First-principles data

| Crystal | Space group | System | Theory | Remark | Result |
|---|---|---|---|---|---|
| Li₂PbGeS₄ | No. 121 | - | HSE06 | - | electronic permittivity 6.43; refractive index 2.54; birefringence 0.014; reflectance below the gap 0.189; electronic polarisability 25.8 Å³ per formula unit |
| C₆H₁₀S₂ | No. 14 | -0.75% (001) biaxial strain | r2SCAN+rVV10 | doubtful | mean electron mass 0.79 electron masses |
| Hf₂FeIn | No. 123 | - | PBEsol+DMFT | - | largest lasting moment of a d shell in the paramagnet 0.307 μB; largest instantaneous moment of a d shell 1.690 μB; mass enhancement of the quasiparticles 1.166 |
| C₃₂H₃₄N₂O₂S₂ | No. 2 | at 4.5 GPa | r2SCAN+D3(BJ) | doubtful: two programs disagree under rVV10 | hole mass (harmonic mean over directions) 4.934 m_e |
| ZnCrNiO4 | Imma | S substituting for O (next to 1 Cr, 2 Ni and 1 Zn), 1 in 16 | r2SCAN+rVV10 | doubtful: it includes the strain energy of another functional's geometry | substitution energy 2.53 eV |
| AgCu₂SbS₄ | No. 121 | copper vacancy | r2SCAN with HSE06 band edges | - | transition level above valence band (0/-1) 0.02 eV; transition level below conduction band (0/-1) 0.69 eV |
| Ba₂Ag₂SbP | No. 187 | - | r2SCAN+rVV10 | - | rms displacement along one axis at 298 K (Ba) 0.103 Å; rms displacement along one axis at 298 K (Ag) 0.117 Å; rms displacement along one axis at 298 K (Sb) 0.103 Å; rms displacement along one axis at 298 K (P) 0.104 Å |
| RhSbSe4 | C2/m | sheet, 1 layer | HSE06+BSE | - | binding energy of the lowest direct exciton 0.534 eV |
| EuZn₂P₂ | No. 164 | - | HSE06 | - | calculated least direct gap 1.40 eV |
| Zn₃GaRhO₆ | No. 160 | - | r2SCAN | signs depend on the cell's orientation | Pockels coefficient (r51) -0.49 pm/V; Pockels coefficient (r13) -0.44 pm/V; Pockels coefficient (r33) -0.42 pm/V; Pockels coefficient (r22) -0.22 pm/V |
| Sr₈P₅H | No. 82 | - | r2SCAN+rVV10 shifted to the HSE06 gap | - | calculated onset above band gap 0.21 eV; onset of direct absorption at 10 per μm 2.60 eV; direct absorption at 589 nm 0.00 per μm; efficiency of an ideal solar cell 0.5 μm thick by direct absorption 13.0 % |
| MgMnF₄ | No. 65 | - | r2SCAN+U | - | energy above hull 13 meV/atom; density 3.57 g/cm³ |
| Hg₂SnS₄ | No. 111 | (001) surface plane | r2SCAN+rVV10 | - | surface energy 0.34 J/m² |
| In2SSe2 | Cm | - | PBEsol | doubtful | mean electronic relative permittivity 7.799; long-wavelength refractive index (mean over directions) 2.793 |
| AcAgSeO₆ | No. 149 | - | PBEsol | - | lowest optical phonon at the zone centre (negative if imaginary) -188.1 cm⁻¹; reflectance at 589 nm 23.73 %; refractive index at 589 nm 1.662; extinction coefficient at 589 nm 1.277; refractive index at 193 nm 2.176; extinction coefficient at 193 nm 0.525 |
| Hf4FeZn3 | P4/mmm | - | r2SCAN | - | elastic constant (C11) 179 GPa; elastic constant (C12) 102 GPa; elastic constant (C13) 104 GPa; elastic constant (C33) 165 GPa; elastic constant (C44) 72.6 GPa; elastic constant (C66) 80.6 GPa |
| Sr₂Rh₂Br | No. 194 | - | r2SCAN+rVV10 | - | interband ε2 (0.5 eV) 13; interband ε2 (0.75 eV) 5.4; interband ε2 (1 eV) 3.1; interband ε2 (1.25 eV) 15; interband ε2 (1.5 eV) 14; interband ε2 (2 eV) 10 |
| La₃BiO₄Se₃ | No. 38 | - | r2SCAN | signs depend on the cell's orientation | Pockels coefficient (r42) -25.5 pm/V; Pockels coefficient (r13) -10.4 pm/V; Pockels coefficient (r51) -6.37 pm/V; Pockels coefficient (r23) -3.97 pm/V; Pockels coefficient (r33) -3.51 pm/V |
| BiOBr/ZrSe₃ van der Waals heterostructure | - | - | r2SCAN+rVV10 with HSE06 band edges | - | electron barrier from the lower sheet into the upper -0.292 eV |
| Fe₂CoAl | No. 216 | - | r2SCAN+SOC | - | orbital moments (spins along a, Co) 0.069 μB; orbital moments (spins along a, Al) 0.002 μB |
| Tl₄SF₂ | No. 63 | - | r2SCAN+rVV10 | - | mean Bader charge (Tl) 0.66 e; mean Bader charge (S) -1.01 e; mean Bader charge (F) -0.82 e |
| CaNi3ZnC | P6/mmm | - | r2SCAN | - | permittivity at 633 nm (ε1) -0.84; permittivity at 633 nm (ε2) 20 |
| HfSc₃Co₂ | No. 42 | - | r2SCAN | - | volume 18.3 Å³ per atom |
| IrPS | No. 198 | sulfur vacancy | r2SCAN with HSE06 band edges | - | transition level above valence band (-1/-2) 2.50 eV; transition level below conduction band (-1/-2) 0.21 eV |
| alpha-HfNBr | - | - | r2SCAN+rVV10 | - | energy of formation -1.93 eV per atom |
| Pm-3m SrMg(110) on Pca21 ZrO2(110) | - | - | r2SCAN+rVV10 with HSE06 band edges | this method failed a lab check: a barrier's change between two metals on one substrate | electron barrier 0.702 eV; hole barrier 4.80 eV |
| Mg₃PdPt₂ | No. 65 | - | r2SCAN | - | states at the Fermi level per eV per atom of its element (Pd 4d) 0.073; states at the Fermi level per eV per atom of its element (Pt 5d) 0.099 |
| MnRu₃Si₈ | No. 123 | - | r2SCAN | - | bulk modulus 188 GPa |
| o-HfO₂ | No. 29 | hafnium-site titanium adjacent to hafnium-site zirconium | r2SCAN | - | binding energy (positive if they attract) (Ti_Hf(+1) + Zr_Hf(0) → Ti_Hf–Zr_Hf(+1)) 0.02 eV; binding energy (positive if they attract) (Ti_Hf(0) + Zr_Hf(0) → Ti_Hf–Zr_Hf(0)) 0.01 eV; binding energy (positive if they attract) (Ti_Hf(-1) + Zr_Hf(0) → Ti_Hf–Zr_Hf(-1)) 0.02 eV; binding energy (positive if they attract) (Ti_Hf(-2) + Zr_Hf(0) → Ti_Hf–Zr_Hf(-2)) 0.05 eV |
| Cs₃FeBr₅ | No. 140 | - | r2SCAN+U+rVV10 | - | field gradient Vzz (Fe) 19.2 ×10²¹ V/m²; field gradient's asymmetry (Fe) 0.00 |
| Pt2Si on Si(110), with segregated Mg | - | - | r2SCAN | - | interface energy 0.31 J/m² |
| AgPb2Cu2V3O12 | I41/a | - | r2SCAN+U | - | bulk modulus 98 GPa |